| Compound | Symmetry | Method | Remark | Total magnetic moment [μB/formula unit] |
|---|---|---|---|---|
| LaBe₂B₃O₈ | P1, triclinic | r2SCAN+rVV10 | - | 0.00 |
| Pt₅NiZn₄ | P4/mmm, tetragonal | LDA | another spin order may be lower | 0.75 |
| α-CrO(OH) | R3m, rhombohedral | r2SCAN+rVV10 | - | 0.00 |
| PaP₃ | C2/m, monoclinic | r²SCAN | - | 0.00 |